Computed values

Calculations on tetragonal CaSiAs2 (I-42d, #122) with DFT-r2SCAN yield an ε∞ of 9.46, an ionic part of the relative permittivity of 15.3, a RI of 3.07, a birefringence δ of 0.131, a below-gap reflectance of 0.259 and an electronic polarisability of 17.0 Å³ per formula unit. With r2SCAN+U and HSE06, we obtain for tetragonal nickel(II) niobate (P42/mnm, #136) (remark: has imaginary modes) an ε∞ of 5.49, a RI of 2.34, a birefringence δ of 0.109, a below-gap reflectance of 0.161, an electronic polarisability of 14.6 Å³ per formula unit and a wavenumber of the highest-lying longitudinal polar phonon of 847 cm⁻¹.